Calculated properties

Formula, Symmetry, Method, Result
tetragonal TaWN, "P4/nmm, #129", DFT (PBEsol), unit cell volume (6 atoms) 73.72 Å³
LaNi3B, Imma, r2SCAN meta-GGA, unit cell volume 286.6 Å³; number of formula units Z 4
trigonal Mo2Se3Te, "P-3m1, #164", PET-OMat-S+D3(BJ) (machine-learned potential), unit cell volume (12 atoms) 249.7 Å³
monoclinic C6H6S4, "P21, #4", r2SCAN+D3(BJ), unit cell volume 406.2 Å³; number of formula units Z 2
monoclinic Cu2SiS3, "Cm, #8", PET-MAD-S 1.6 (machine-learned potential), unit cell volume (24 atoms) 422.2 Å³
LaScO, P4/nmm, MACE-MPA-0 (machine-learned potential), unit cell volume (6 atoms) 154.1 Å³
rhombohedral MgCd2As6O18, "R-3m, #166", r2SCAN+rVV10, unit cell volume (hexagonal axes) 861.0 Å³; number of atoms in the cell 81
tetragonal Na2HI, "P4/mmm, #123", HSE06 hybrid DFT, unit cell volume (Z = 1) 110.9 Å³
rhombohedral Ga5PSb4, "R3m, #160", r2SCAN meta-GGA, unit cell volume (hexagonal axes) 812.4 Å³; number of formula units Z 3
orthorhombic TiCrB3, "Cmcm, #63", r2SCAN meta-GGA, unit cell volume 170.8 Å³; number of atoms in the cell 20; volume per atom 8.540 Å³
cubic SnGe7, "P-43m, #215", r2SCAN+rVV10, unit cell volume 192.3 Å³; number of formula units Z 1
orthorhombic Cs3NaGe4, "Pnma, #62", HSE06 hybrid DFT, unit cell volume 1238 Å³; number of formula units Z 4; volume per atom 38.68 Å³
triclinic CsYIn2BrCl5, "P1, #1", HISS, unit cell volume (Z = 1) 375.8 Å³; volume per atom 37.58 Å³
triclinic Ba2CrN3, "P-1, #2", r2SCAN+rVV10, unit cell volume (Z = 2) 212.4 Å³; volume per atom 17.70 Å³
ilmenite-type MnGeO3, "R-3, #148", DFT (PBEsol), unit cell volume (hexagonal axes) 311.2 Å³; number of atoms in the cell 30
orthorhombic CdZnHfS4, "Imma, #74", r2SCANh, unit cell volume 598.6 Å³; number of formula units Z 4; volume per atom 21.38 Å³